HISS gives monoclinic Ag₃CuIn₂ (space group Pm) a volume of the conventional unit cell (Z = 1) of 109.0 Å³.
r²SCAN+rVV10 predicts that monoclinic RbCuRuCl₆ (space group C2) has a volume of the conventional unit cell (18 atoms) of 486.4 Å³.
r2SCAN meta-GGA gives Cd3ZnS4 (space group P-43m) a volume of the conventional unit cell of 190.4 Å³ and a number of atoms in the cell of 8.
r2SCAN meta-GGA predicts that Cs8Hf2Zr2Ti11GeO35Te (space group P1) has a volume of the conventional unit cell of 1087 Å³ and a number of atoms in the cell of 60.
HSEsol predicts that Cs4NaSn8TeI3Cl16 (space group P1) has a volume of the conventional unit cell of 1167 Å³ and a number of formula units Z of 1.
MACE-MPA-0+D3(BJ) (machine-learned potential) predicts that orthorhombic LuScTa₂N₄O₂ (space group Fmm2) has a volume of the conventional unit cell of 482.4 Å³ and a number of atoms in the cell of 40.
DFT (PBEsol) predicts that α-quartz SiO₂ (space group P3₁21) has a volume of the conventional unit cell of 115.4 Å³ and a number of atoms in the cell of 9.
r2SCAN meta-GGA gives hexagonal MoNi₃ (space group P6₃/mmc) a volume of the conventional unit cell of 92.91 Å³ and a number of formula units Z of 2.